First-principles data

HSE06 predicts that sulvanite-type copper niobium selenide has a volume of 23.6 Å³ per atom.

EAM (force field) gives AgAl₄ (space group R3̄m) (-1% [112̄0] uniaxial strain) a lowest optical phonon at the zone centre (negative if imaginary) of 55.88 cm⁻¹.